{"compound": "Ag1 P1 S3", "space_group": "C2/m, No. 12", "system": "n-type carriers", "method": "HSE06 + spin-orbit coupling", "Seebeck coefficient at 300 K (doping 1e+18 per cm³) [μV/K]": -553, "Seebeck coefficient at 300 K (doping 1e+19 per cm³) [μV/K]": -356, "Seebeck coefficient at 300 K (doping 1e+20 per cm³) [μV/K]": -169, "Seebeck coefficient at 300 K (doping 1e+21 per cm³) [μV/K]": -49}
{"compound": "Ag2ScInO4 (silver scandium indium oxide)", "space_group": "P-3m1, No. 164", "system": "p-type carriers", "method": "HSE06 + spin-orbit coupling", "Seebeck coefficient at 300 K (doping 1e+18 per cm³) [μV/K]": 709, "Seebeck coefficient at 300 K (doping 1e+19 per cm³) [μV/K]": 511, "Seebeck coefficient at 300 K (doping 1e+20 per cm³) [μV/K]": 314, "Seebeck coefficient at 300 K (doping 1e+21 per cm³) [μV/K]": 132}
{"compound": "weberite-type Ag2MgGaF7", "system": "p-type carriers", "method": "HSE06 + spin-orbit coupling", "remark": "The holes are so heavy that they may hop rather than move in bands, which the calculation assumes", "Seebeck coefficient at 300 K (doping 1e+18 per cm³) [μV/K]": 827, "Seebeck coefficient at 300 K (doping 1e+19 per cm³) [μV/K]": 629, "Seebeck coefficient at 300 K (doping 1e+20 per cm³) [μV/K]": 431, "Seebeck coefficient at 300 K (doping 1e+21 per cm³) [μV/K]": 234}